Calculated properties

With r2SCAN + spin-orbit coupling, we obtain for holes in orthorhombic dicalcium germanide (remark: The undoped crystal's own electrons and holes change the coefficient by 10 μV/K or more up to 10¹⁸ per cm³ at 600 K and up to 10¹⁹ at 900 K, and the second set's often at heavier doping and lower temperature too. Those values, of which some even have their sign reversed, hang on the gap, and on giving electrons and holes the same relaxation time. r2SCAN usually makes a gap too narrow. HSE06 gives these bands a gap of 0.74 eV) a Seebeck coefficient (1e+18 cm⁻³ doping, 900 K) of -50 μV K⁻¹, a Seebeck coefficient (1e+19 cm⁻³ doping, 900 K) of 350 μV K⁻¹, a Seebeck coefficient (1e+20 cm⁻³ doping, 900 K) of 233 μV K⁻¹ and a Seebeck coefficient (1e+21 cm⁻³ doping, 900 K) of 93 μV K⁻¹. Calculations on rhombohedral Sn2Te3 (R-3m, no. 166) with r2SCAN+rVV10 (remark: doubtful: it relaxed to a cell whose proportions differ from the given one's by over 8%) yield a cell volume per atom of 32.7 Å³/atom. With RS-DDH, we obtain for Ga5AlP5As (P3m1) a calculated E_gap of 1.73 eV. With r2SCAN, we obtain for tetragonal EuPtGe3 (I4mm, no. 107) an interband part of Im ε(ω) at a photon energy of 3 eV of 19 and an interband part of Im ε(ω) at a photon energy of 5 eV of 8.0.